Simulation summary

| Formula | Symmetry | Method | Relative increase in electrical resistivity with temperature at room temperature [% per K] | 77 K resistivity [micro-ohm cm] | 8 nm wire resistivity at room temperature along the best of three axes [micro-ohm cm] | Electronic mean free path λ at room temperature weighted by contribution to the current [nm] | Transport relaxation time τtr (Drude model, 300 K) [fs] | Electronic thermal conductivity from the Wiedemann–Franz law at room temperature [W/m-K] |
|---|---|---|---|---|---|---|---|---|
| face-centered cubic lithium | - | DFT-r2SCAN | 0.38 | 1.1 | 19 | 12 | 12 | 84 |
| mitrofanovite Pt3Te4 | - | DFT-r2SCAN | 0.35 | 3.7 | 32 | 12 | 15 | 39 |
| monoclinic Nb6C5 | - | DFT-r2SCAN | 0.45 | 2.9 | 44 | 5.6 | 10 | 21 |
| Sc2Ir5P2 | P4/mmm | DFT-r2SCAN | 0.38 | 3.5 | 42 | 9.2 | 18 | 30 |
| LuNiSi2 | Cmcm | DFT-r2SCAN | 0.38 | 2.4 | 27 | 8.6 | 11 | 42 |
| LaMgAg | P-62m | DFT-r2SCAN | 0.34 | 18 | 63 | 2.3 | 5.9 | 8.8 |
| MoSi2-type Zr2Pd | I4/mmm | DFT-r2SCAN | 0.35 | 3.9 | 36 | 7.5 | 11 | 35 |
| MgRh4Zn2Si | P4/mmm | DFT-r2SCAN | 0.37 | 0.63 | 18 | 28 | 33 | 160 |